| Compound | Space group | Method | Result |
|---|---|---|---|
| CuMg30ZnO32 | P4/mmm | r2SCAN+U | magnetisation 0.020 T |
| Ga2Ca5Sb | I4/mcm, tetragonal | r²SCAN | magnetisation 0.098 T; spin polarisation at Fermi level 5 % |
| 3R-NiAgO2 | R-3m, rhombohedral | r2SCAN+U | magnetisation 0.25 T; spin polarisation at Fermi level 100 % |
| Fe2PdBr6Cl2 | P-3 | r2SCAN+U+rVV10 | magnetisation 0.28 T |
| FeCu3Se4 | Pmn21, orthorhombic | r²SCAN | magnetisation 0.22 T; spin polarisation at Fermi level 75 % |
| Ga5Rh6Co | Immm, orthorhombic | r²SCAN | magnetisation 0.19 T; spin polarisation at Fermi level -10 % |
| Rh12Mn3Cr | P4/mmm, tetragonal | r²SCAN | magnetisation 0.12 T; spin polarisation at Fermi level -5 % |
| CrLuO4 | I4122, tetragonal | r2SCAN+U | magnetisation 0.15 T |
| Rb2PuO2Cl4 | C2/m | r2SCAN+U | magnetisation 0.095 T |
| VZnO3 | Cmcm, orthorhombic | r2SCAN+U | magnetisation 0.17 T |
| Pd2Y6S | P21/c, monoclinic | r²SCAN | magnetisation 0.074 T; spin polarisation at Fermi level 7 % |
| Cr2Mg2O7 | P-1, triclinic | r2SCAN+U | magnetisation 0.18 T |